First-principles data

## CaFe2O4-type La₂BaO₄
HSE results
theoretical band gap: 4.57 eV

## RuLaSi₃ in I4mm
r²SCAN results
density: 5.94 g/cm³
energy above competing phases: 4 meV/atom
cohesive energy: 5.58 eV/atom
states at Fermi level: 0.37 per eV per atom

## nordenskiöldine (CaSnB₂O₆), point defect Li_Ca, growth conditions giving the lowest defect formation energy
r2SCAN with HSE06 band edges results
remark: further charges may be stable
formation energy with Fermi level in mid gap: 0.68 eV

## Pb₂OSe in I4̄2d
GGA-PBEsol results
lowest optical phonon at the zone centre (negative if imaginary): -85.68 cm⁻¹

## Fe₉Mo₂Hf in R3̄m
r²SCAN results
elastic constant (C11): 329 GPa
elastic constant (C12): 121 GPa
elastic constant (C13): 107 GPa
elastic constant (C33): 327 GPa
elastic constant (C44): 87.1 GPa
elastic constant (C14): 6.0 GPa

## U₂CdBa₃S₉ in P3̄m1
HSE results
theoretical band gap: 1.97 eV

## FeCoF₄ in Pnc2
HSE results
sizes of the largest moments within atomic spheres (Fe): 3.48 μB
sizes of the largest moments within atomic spheres (Co): 2.65 μB

## Zn₁₅KS₁₅Cl in Pm
r2SCANh results
theoretical band gap: 3.20 eV